Simulation summary

Formula & Theory & Calculated band-gap energy [eV] & experiment \\
\hline
wurtzite SiC & PBE0@PBE & 3.84 & band gap = 3.3 eV (2H, indirect) \\